Computed values

Tb at the Te position in monoclinic O9 Ta2 Te2 (space group No. 14) (site 4e at 0.46 0.06 0.83) was studied in r2SCAN with HSE06 band edges, where its number of unpaired electrons outside 4f shells in charge state +3 equals 0.00, its number of unpaired electrons outside 4f shells in charge state +2 equals 1, its number of unpaired electrons outside 4f shells in charge state +1 equals 0.00 and its number of unpaired electrons outside 4f shells in charge state -1 equals 0.00.

Within r2SCAN with HSE06 band edges, Er at the Na position in tetragonal K1 Na1 O5 Sm1 Ta1 (space group No. 129) (remark: further charges may be stable) is found to have a number of unpaired electrons outside 4f shells in charge state +2 of 0.00, a number of unpaired electrons outside 4f shells in charge state +1 of 1 and a number of unpaired electrons outside 4f shells in charge state 0 of 0.00.